DFT results

SiB6 (space group R-3m) | r2SCAN | net magnetic moment μ 0.1 μ_B/atom